Simulation summary

| Formula | Space group | Method | Result |
|---|---|---|---|
| La2Sc2Si2C | #139 | r2SCAN | bulk modulus 75 GPa |
| Mg2CdTeSe2 | #4 | r2SCAN | density 4.210 g/cm³; mean distance to the nearest neighbour 2.627 Å; lattice constant a 7.551 Å; lattice constant b 7.111 Å; lattice constant c 7.562 Å; β of the conventional cell 119.8 ° |